Calculated properties

NiMo2O7 (space group #205)
functional: r2SCAN+U+rVV10
volume of the conventional unit cell: 663.6 Å³
number of atoms in the cell: 40

ordered Al0.25Sc0.5Ga0.25N (space group #139)
functional: PBEsol
unit cell volume: 163.2 Å³
number of atoms in the cell: 16

ReSeTe (space group #187)
functional: rev-vdW-DF2
volume of the conventional unit cell (6 atoms): 136.7 Å³

Cu2SiO3 (space group #5)
functional: r2SCAN
unit cell volume (48 atoms): 587.5 Å³

RbPbI3 (space group #167)
functional: PBEsol
conventional cell volume (hexagonal axes): 1379 Å³
number of atoms in the cell: 30
volume per atom: 45.98 Å³

CaIn2SbP (space group #186)
functional: PBE
cell volume (Z = 2): 292.1 Å³

Rb2HgSnSe4 (space group #121)
functional: LDA
unit cell volume (16 atoms): 450.6 Å³

Cd5MgS5Se (space group #156)
functional: PBEsol
conventional cell volume (12 atoms): 299.0 Å³

BaCaTi2O6 (space group #123)
functional: PBE
unit cell volume: 124.8 Å³
number of formula units Z: 1

Ag4CuCl8 (space group #12)
functional: r2SCAN+U+rVV10
volume of the conventional unit cell: 584.2 Å³
number of formula units Z: 2
volume per atom: 22.47 Å³

MgCdGa (space group F-43m)
functional: PBEsol
unit cell volume (12 atoms): 259.2 Å³
volume per atom: 21.60 Å³

ordered SrSe0.25S0.75 (space group #221)
functional: PET-OMAD-S+D3(BJ) (machine-learned potential)
volume of the unit cell (8 atoms): 210.9 Å³

Nb4CuSi (space group P4/mcc)
functional: r2SCAN
volume of the conventional unit cell (12 atoms): 193.9 Å³

YSeH (space group #194)
functional: optPBE-vdW
unit cell volume: 102.0 Å³
number of atoms in the cell: 6

RbKAuP (space group #11)
functional: PET-OMAD-S (machine-learned potential)
unit cell volume: 229.7 Å³
number of atoms in the cell: 8

Ta2W2Mo (space group #42)
functional: MACE-MPA-0 (machine-learned potential)
unit cell volume (Z = 4): 336.4 Å³
volume per atom: 16.82 Å³

Sc6SiSe5 (space group #12)
functional: SevenNet-l3i5 (machine-learned potential)
volume of the unit cell: 491.8 Å³
number of formula units Z: 2

ScHf4Zn5 (space group #123)
functional: PET-OMAD-S (machine-learned potential)
unit cell volume (10 atoms): 174.6 Å³
volume per atom: 17.46 Å³

ZnGeO3 (space group C2/c)
functional: r2SCAN
cell volume V (Z = 8): 447.2 Å³
volume per atom: 11.18 Å³

NaRa2O6Br (space group #225)
functional: N12-SX
cell volume V (40 atoms): 588.7 Å³

Pd2Au2In (space group #12)
functional: r2SCAN
unit cell volume (Z = 4): 337.2 Å³

Fe2OBr3 (space group C2/m)
functional: r2SCAN+U+rVV10
unit cell volume (24 atoms): 524.6 Å³
volume per atom: 21.86 Å³

Hf5NbN6 (space group #10)
functional: vdW-DF-cx
unit-cell volume (12 atoms): 137.0 Å³

ordered Hg0.75Zn0.25Se0.25Te0.75 (space group #6)
functional: MACE-MPA-0 (machine-learned potential)
cell volume: 269.0 Å³
number of atoms in the cell: 8